Crystal, Space group, Case, Functional, Remark, Result
sodium platinum oxide (Na2PtO3), "C2/m, No. 12", -, LDA+U, -, computed minimum vertical band gap 1.695 eV
Er2O2Se, "P-3m1, No. 164", p-type conduction, HSE06 hybrid DFT, -, (S²σ/τ)_max at room temperature 15 ×10¹⁰ W/(m K² s); (S²σ/τ)_max at T = 600 K 32 ×10¹⁰ W/(m K² s); (S²σ/τ)_max at T = 900 K 47 ×10¹⁰ W/(m K² s)
barium palladium neptunium oxide (BaPdNpO6), "P-31c, No. 163", -, HSE06 hybrid DFT, -, computed lowest direct bandgap 2.87 eV
Zn4V2O9, P21, "Zn on V's site, site 2a at 0.14 0.17 0.0, in the growth that favours it most", r2SCAN with HSE06 band edges, -, ΔH_f (E_F = E_VBM + E_g/2) 3.42 eV
SrVSi2O6, C2/c, -, r2SCAN+U, -, electron effective mass for density of states calculations 0.44 m0; conduction-band effective DOS at room temperature 7.4e+18 per cm³; gap to the next-higher conduction band in the same spin channel 1.07 eV; valence-band hole effective mass 41 m0; density-of-states mass m_d* for holes 22 m0; effective DOS N_v (T = 300 K) 2.5e+21 per cm³
calcium iron platinum oxide (Ca2FePtO6), "R-3, No. 148", -, SevenNet-0 (machine-learned potential), without LO-TO splitting, highest optical phonon frequency at Γ 648 cm⁻¹
silver niobium oxide (AgNb3O8), "Ibam, No. 72", "O vacancy, 8j, frac. coords. 0.11 0.57 0", r2SCAN with HSE06 band edges, further charges may be stable, 300 K emission peak width (FWHM) for capture of a VBM hole by the 0 charge state 0.52 eV
Ca2NiAsO6, "P21/m, No. 11", -, r2SCAN+U, -, maximum integrated spin magnetization within an atomic sphere 1.22 μB; energy of the most stable non-altermagnetic spin configuration with respect to the most stable altermagnetic one -62 meV per magnetic atom
Ba-Ca-Mg-Bi compound BaCaMgBi2, "Cmc21, No. 36", -, r2SCAN+rVV10 and r2SCAN, signs depend on the cell's orientation, piezoelectric matrix element e15 (stress-charge form) 0.10 C/m2; piezoelectric matrix element e24 (stress-charge form) 0.21 C/m2; piezoelectric matrix element e31 (stress-charge form) -0.06 C/m2; piezoelectric matrix element e32 (stress-charge form) 0.42 C/m2; piezoelectric matrix element e33 (stress-charge form) -0.18 C/m2
trirutile MgSb2O6 (100) with a NaCl-type TmN (100) overlayer, -, -, r2SCAN+rVV10, -, W_sep 1.31 J m-2; shortest nearest-neighbor distance across the interface 2.15 Å; interface dipole -3.80 eV
barium aluminum zirconium oxide (BaAl2ZrO6), "R32, No. 155", -, r2SCAN meta-GGA, -, orientationally averaged effective hole mass (harmonic average) 1.045 m0
Na2Be2SbAs, "P-6m2, No. 187", "SL with (m, n) = (1, 1)", PET-MAD-S 1.6 (machine-learned potential), -, θ_D from elastic constants 347.0 K
Pr-Tl compound PrTl, "Pm-3m, No. 221", -, r2SCAN meta-GGA, -, mean atoms-in-molecules (AIM) charge on Pr 1.22 e; mean atoms-in-molecules (AIM) charge on Tl -1.22 e
Ti5P2Te4, "R-3m, No. 166", -, r2SCAN+rVV10, -, average imaginary part of the interband relative permittivity (800–2500 nm) 36
melt-quenched amorphous Sn-In-Ga-Zr-O (cation ratio Sn:In:Ga:Zr = 41:29:23:7), -, -, r2SCAN with HSE06's shift, a learned potential made the glass, index of refraction at 633 nm 2.062
Tl3Sc(AsO4)4, C2/m, -, r2SCAN+rVV10, -, magnetic moment 0.00 μB per atom
sodium iron sulfide (Na3FeS3), "P21/c, No. 14", for T = 300 K, r2SCAN meta-GGA, -, lattice thermal conductivity κ_L of an individual 100 nm crystallite along the a axis 0.78 W/m-K; phonon thermal conductivity in the b direction inside one 100 nm grain 0.80 W/m-K; c-axis lattice thermal conductivity of a single 100 nm grain 0.76 W/m-K
AgCuHgSiTe4, "I-4, No. 82", -, HSE06 hybrid DFT, -, computed minimum vertical band gap 0.719 eV; orientationally averaged effective hole mass (harmonic average) 0.183 m0
YVMnSi2, I-4m2, -, r2SCAN + spin-orbit coupling, -, magnetocrystalline anisotropy coefficient 0.41 MJ/m³; MAE 0.11 meV per magnetic atom; spin-only magnetisation 0.11 T
Tl2Sc2ZrSe6, C2/m, -, r2SCAN+rVV10, -, principal EFG component V_zz at the Zr site -0.94 ×10²¹ V/m²; asymmetry parameter of the electric field gradient at Zr 0.59; size of the Zr NMR quadrupolar coupling C_Q 4.01 MHz; highest Zr NQR frequency 1.13 MHz
NaHgMnCl6, C2/c, -, r2SCAN+U+rVV10, -, Curie-Weiss temperature θ_CW -1.3 K
Ac2NI2Cl, Ibam, at 300 K, r2SCAN+rVV10, -, lattice thermal conductivity along the a axis 1.1 W/m-K; κ_lat (b axis) 0.68 W/m-K; c-axis lattice thermal conductivity 2.8 W/m-K
Ti-Zn-Sn compound Ti2Zn3Sn, "Immm, No. 71", -, r2SCAN meta-GGA, -, magnetic moment 0.00 μB per atom
Ba-Mg-Bi compound BaMg2Bi2, "I4/mmm, No. 139", "(101) surface, 17.6 Å thick film", HSE06 hybrid DFT, -, surface IP 4.58 eV
β-NbON, -, O self-interstitial, r2SCAN with HSE06 band edges, -, transition level ε(4+/3+) measured from the VBM 0.87 eV; transition level ε(4+/3+) measured down from the CBM 1.89 eV; transition level ε(3+/2+) measured from the VBM 0.92 eV; transition level ε(3+/2+) measured down from the CBM 1.84 eV
scandium gallium tin nitride (Sc4GaSnN2), "P-6m2, No. 187", -, r2SCAN meta-GGA, -, K_0 118 GPa
Ta3Mo2Rh, Cmmm, "(010) surface, 6.7 Å film", PET-OMAD-S (machine-learned potential), -, surface formation energy 3.35 J m-2
cesium gold uranium telluride (CsAuUTe3), "Cmcm, No. 63", -, r2SCAN+rVV10 shifted to the HSE06 gap, -, refractive index at 589 nm for light polarized along a 3.46; refractive index for 589 nm light polarised parallel to the b-axis 2.87; index of refraction for c-polarized light (589 nm) 3.57
USb2S6, C2/m, -, r2SCAN+rVV10 shifted to the HSE06 gap, -, computed optical absorption onset relative to E_g 0.34 eV; direct absorption edge (α = 10 μm⁻¹) 1.74 eV; α_direct at λ = 589 nm 26 per μm; theoretical maximum power conversion efficiency of a 0.5 μm thick solar cell from direct absorption 22.7 %
Nb7B4C4, Immm, -, r2SCAN meta-GGA, -, mean on-site force constant Φ_ii of Nb 292 N/m; mean on-site force constant Φ_ii of B 229 N/m; mean on-site force constant Φ_ii of C 251 N/m
copper tin telluride (Cu2SnTe3), "Imm2, No. 44", +1% (010) biaxial strain, r2SCAN meta-GGA, without LO-TO splitting, highest optical phonon frequency at Γ 183 cm⁻¹
Zr2HgAl, Amm2, -, r2SCAN meta-GGA, -, formation enthalpy -0.34 eV/atom